Computed values

We ran DFT-r2SCAN on SnTaS2 (space group P63/mmc) and found that its width of the spectral range with hyperbolic behavior is 0.66 eV, its CIELAB chroma is 11, its color coordinate L* is 71, its a* value is 7, its CIE b* is 9 and its minimum plasma energy over polarizations is 2.31 eV.